Calculated properties

Within PBEsol, orthorhombic KNa<sub>3</sub>OBr<sub>2</sub> (space group Immm, #71) is found to have a unit cell volume (14 atoms) of 342.6 Å³.
monoclinic W<sub>2</sub>TaSi<sub>6</sub> (space group C2/m, #12) was studied in PBEsol, where its volume of the conventional unit cell (18 atoms) equals 248.7 Å³ and its volume per atom equals 13.82 Å³.
rhombohedral Ga<sub>6</sub>AlAs<sub>7</sub> (space group R3m, #160) was studied in GFN1-xTB (tight binding), where its volume of the unit cell (hexagonal axes) equals 995.7 Å³ and its number of atoms in the cell equals 42.
Within AM05, orthorhombic HfVSi<sub>2</sub> (space group Pmn2<sub>1</sub>, #31) is found to have a cell volume V (Z = 2) of 118.0 Å³.
monoclinic Rb<sub>2</sub>Na<sub>3</sub>TlI<sub>6</sub> (space group C2/m, #12) was studied in r2SCAN+rVV10, where its conventional cell volume (Z = 2) equals 938.6 Å³.
Li4GeCS6 (space group Cm) was studied in RPBE, where its cell volume equals 524.1 Å³, its number of formula units Z equals 2 and its volume per atom equals 21.84 Å³.
Within PET-OMat-S (machine-learned potential), rhombohedral Hg<sub>2</sub>SSe (space group R-3m, #166) is found to have a unit cell volume (hexagonal axes) of 277.1 Å³ and a number of formula units Z of 3.
Hf3ZrC2Te2 (space group P3m1) was studied in MS-B86bl, where its unit cell volume (8 atoms) equals 139.8 Å³.